First-principles data

Calculations on Rb2Cr3As3 (Amm2) with DFT-r2SCAN yield a d ln μ/d ln V of the magnetic moment μ of 0.45 and a bulk modulus of 29.7 GPa. With DFT-r2SCAN, we obtain for La3Ag2Ga (P4/mmm) a d ln μ/d ln V of the magnetic moment μ of -2.56. With DFT-r2SCAN, we obtain for Sc2CrCo3 (P63/mmc) a d ln μ/d ln V of the magnetic moment μ of 1.54 and a bulk modulus of 107 GPa. With DFT-r2SCAN, we obtain for BaNi6As2 (P4/mmm) a d ln μ/d ln V of the magnetic moment μ of 0.36 and a bulk modulus of 90.5 GPa. Calculations on Zr3MnAl3Ge2 (P-62m) with DFT-r2SCAN yield a d ln μ/d ln V of the magnetic moment μ of 3.78 and a bulk modulus of 122 GPa. Calculations on VCo2Zn (Fm-3m) with DFT-r2SCAN yield a d ln μ/d ln V of the magnetic moment μ of 1.74 and a bulk modulus of 186 GPa. With DFT-r2SCAN, we obtain for Tm3Al2 (P42/mnm) (remark: 4f moments left out) a d ln μ/d ln V of the magnetic moment μ of -0.11 and a bulk modulus of 67.1 GPa. Calculations on NdScGe (I4/mmm) with DFT-r2SCAN (remark: 4f moments left out) yield a d ln μ/d ln V of the magnetic moment μ of 0.12 and a bulk modulus of 71.1 GPa.